DFT (r2SCAN) run on Zn2Sn3O8 (P6_3mc, No. 186) finished: elastic constant C11 = 308 GPa, elastic constant C12 = 131 GPa, elastic constant C13 = 85.2 GPa, elastic constant C33 = 153 GPa, elastic constant C44 = 29.6 GPa
DFT (r2SCAN) run on HfZr2Pd4As4 (Pm, No. 6) finished: elastic constant C46 = -0.5 GPa